Calculated properties

F-43m GaN(100) on P63/mmc BaAgP(10-10)
functional: r2SCAN+rVV10
ideal work of separation: 2.73 J/m^2
shortest film–substrate distance: 1.72 angstrom
interface dipole (ID): 3.49 eV

Sr4Te2BrCl3 (space group Cm)
functional: HSE06+D3(BJ)
K0: 37 GPa

RbZn(HSeO3)2Br (space group P2/c)
functional: DFT-r2SCAN
electronic contribution to the dielectric constant: 2.91
ionic permittivity: 3.47
index of refraction: 1.71
birefringence δ: 0.079
optical reflectivity at photon energies below Eg: 0.068
electronic polarizability: 19.7 Å³ per formula unit

orthorhombic ScCu₂Si (space group Cmcm)
functional: DFT-r2SCAN
Sc 3d projected DOS at the Fermi level (states/eV per Sc atom): 0.63
Cu 3d projected DOS at the Fermi level (states/eV per Cu atom): 0.13
Si 3p projected DOS at the Fermi level (states/eV per Si atom): 0.42

anticotunnite lithium oxide, hole-type charge carriers
functional: r2SCAN+SOC
Seebeck coefficient S at T = 900 K and doping concentration 1e+18 cm⁻³: 850 μV K⁻¹
Seebeck coefficient S at T = 900 K and doping concentration 1e+19 cm⁻³: 652 μV K⁻¹
Seebeck coefficient S at T = 900 K and doping concentration 1e+20 cm⁻³: 454 μV K⁻¹
Seebeck coefficient S at T = 900 K and doping concentration 1e+21 cm⁻³: 262 μV K⁻¹

monoclinic zirconia (space group P2₁/c), fluorine in an interstitial position neighboring silicon substituting for zirconium
functional: DFT-HSE06
remark: some electrons of Si_Zr–F_i(-3) may be the host's own; Si_Zr–F_i can rearrange into a lower defect
total magnetic moment in charge state -3: 0 μB

orthorhombic KTlHgSnTe₄ (space group I222), at 300 K
functional: r2SCAN+rVV10
phononic part of the thermal conductivity: 0.36 W m-1 K-1
κL (isotopically pure): 0.37 W m-1 K-1
lattice thermal conductivity κL for 100 nm grains: 0.31 W m-1 K-1
lattice contribution to the thermal diffusivity: 0.29 mm²/s
isochoric volumetric heat capacity: 1.24 MJ/(m³ K)
anharmonic linewidth/frequency (heat-capacity-weighted, %): 6.1

PdCrF6 (space group R-3)
functional: r2SCAN+U
electron effective mass: 6.10 m_e

InPaI6 (space group C2/m)
functional: r2SCAN+rVV10
300 K effective density of valence-band states NV: 6.7e+19 per cm³
energy separation between the two highest valence bands: 0.72 eV

hexagonal elpasolite Cs₂NaCrF₆
functional: r2SCAN+U
remark: the magnetic order is undecided
magnetic moment: 0.30 μB per atom

orthorhombic Mn₂O₃F (space group Amm2), at 300 K
functional: r2SCAN+U
a-axis phonon thermal conductivity κph: 40 W m-1 K-1
lattice thermal conductivity along [010]: 28 W m-1 K-1
LTC along the c-axis: 6.5 W m-1 K-1

cubic cesium silver indium chloride
functional: DFT-r2SCAN
lowest zone-center optical phonon frequency (negative if imaginary): 44.80 1/cm

Ni₃P(110)/FeSi(110)
functional: r2SCAN+rVV10
shortest film–substrate distance: 2.20 angstrom
interface dipole (ID): -0.40 eV

C4H3N3O4Zn (space group Pca21)
functional: r2SCAN+rVV10
shear modulus G: 5.4 GPa
tensile modulus: 14.9 GPa
Poisson ratio (ν): 0.38
crystal density: 2.18 g/cc
hydrostatic bulk modulus: 18.5 GPa
universal elastic anisotropy index: 2.2

Co2MnS4 (space group Fd-3m)
functional: DFT-r2SCAN
shear modulus G: 50.5 GPa
tensile modulus: 130 GPa
Poisson ratio (ν): 0.29
crystal density: 4.46 g/cc
hydrostatic bulk modulus: 104 GPa
universal elastic anisotropy index: 0.12

laurionite-type lead hydroxyiodide
functional: DFT-r2SCAN
b-axis hole effective mass: 0.60 m_e
hole effective mass along a: 2.5 m_e
effective hole mass along the crystallographic c axis: 5.4 m_e

Ba₂ZnBi₂(110)/RbTmS₂(0001)
functional: r2SCAN+rVV10
ideal work of separation: 0.664 J/m^2
shortest film–substrate distance: 3.15 angstrom
interface dipole (ID): 2.75 eV

tetragonal MgGa₂Sn₂ (space group P4/mbm)
functional: DFT-r2SCAN
hyperbolic bandwidth: 0.00 eV
mean imaginary part of the interband dielectric function from 800 to 2500 nm: 88

orthorhombic TiIrZn₂ (space group Pmmn)
functional: DFT-r2SCAN
EFG tensor eigenvalue Vzz for Ti: 4.17 ×10²¹ V/m²
EFG asymmetry parameter η at the Ti site: 0.10
magnitude of the Ti quadrupole coupling constant: 24.9 MHz
highest zero-field quadrupole resonance frequency of the Ti nuclei: 5.33 MHz
EFG tensor eigenvalue Vzz for Zn: -3.10 ×10²¹ V/m²
EFG asymmetry parameter η at the Zn site: 0.50

monoclinic V₂TiMoSi₄ (space group Pm)
functional: DFT-r2SCAN
volume: 13.7 Å³/atom

tetragonal SrPd₃B (space group I4mm)
functional: DFT-r2SCAN
Pd 4d electron count per atom (filled states): 9.3
EF-referenced center of mass of the occupied Pd 4d partial DOS: -3.16 eV
B 2p electron count per atom (filled states): 2.4
EF-referenced center of mass of the occupied B 2p partial DOS: -3.85 eV

orthorhombic Na₂GaCrF₈ (space group Cmmm)
functional: r2SCAN+SOC
Cr orbital magnetic moment (spin quantization axis along b): -0.027 μB
local orbital moment on Cr for spin quantisation along the a axis: -0.029 μB

orthorhombic Nd₂HfS₅ (space group Pnma), at 300 K
functional: DFT-r2SCAN
phonon frequency at 50% of cumulative κ_lat (grain size 100 nm): 54 1/cm
phonon frequency at 90% of cumulative κ_lat (grain size 100 nm): 133 1/cm

monoclinic Er₂CoSi₂ (space group C2/m)
functional: DFT-r2SCAN
average Bader volume of Er: 16.2 Å³
average Bader volume of Co: 15.6 Å³
average Bader volume of Si: 21.5 Å³

rock-salt calcium polonide
functional: a thermal average over PBEsol's bands (fitted to HSE06's, with spin-orbit coupling)
HSE06 hole conductivity mass m*_cond: 0.362 m_e

amorphous Ge29Sn12Si9Te50
functional: r2SCAN+rVV10
remark: a learned potential made the glass
harmonic specific heat at 500 K: 0.241 J/(g K)
harmonic specific heat at 600 K: 0.243 J/(g K)

rhombohedral ZnAlSbTe (space group R3m), lithium substituting for zinc
functional: DD-RSH-CAM
acceptor ionization energy (−1/0): 0.05 eV
transition level ε(−1/0) measured down from the CBM: 2.23 eV

rhombohedral TlNdTe₂ (space group R3̄m)
functional: DFT-HSE06
remark: 4f levels left out
theoretical band gap: 0.93 eV

Ru4PdGa5 (space group P4/mmm)
functional: DFT-r2SCAN
interband contribution to ε2 at 0.5 eV: 50
interband contribution to ε2 at 0.75 eV: 23
interband contribution to ε2 at 1 eV: 18
interband contribution to ε2 at 1.25 eV: 11
interband contribution to ε2 at 1.5 eV: 8.2
interband contribution to ε2 at 2 eV: 9.0

monoclinic NaBiCl₄ (sodium tetrachlorobismuthate) (space group P2₁/c)
functional: DFT-r2SCAN
magnetic moment: 0.00 μB per atom

orthorhombic NiRuZnGa (space group Pmmm)
functional: DFT-r2SCAN
magnitude of the Ru quadrupole coupling constant: 22.4 MHz
highest zero-field quadrupole resonance frequency of the Ru nuclei: 6.72 MHz
EFG tensor eigenvalue Vzz for Zn: 4.12 ×10²¹ V/m²
EFG asymmetry parameter η at the Zn site: 0.07
magnitude of the Zn quadrupole coupling constant: 12.2 MHz
highest zero-field quadrupole resonance frequency of the Zn nuclei: 3.64 MHz

K3Ag2MgF9 (space group P4/mmm)
functional: DFT-r2SCAN
ħω_p (intraband, unscreened): 2.34 eV
smallest eigenvalue of the unscreened plasma frequency tensor: 0.08 eV
lowest plasmon energy: 2.40 eV
photon-energy span of the clear window above the plasmon: 8.25 eV
plasmonic figure of merit −ε′/ε″ at 633 nm: 1.7
solar absorptance αs (opaque): 51 %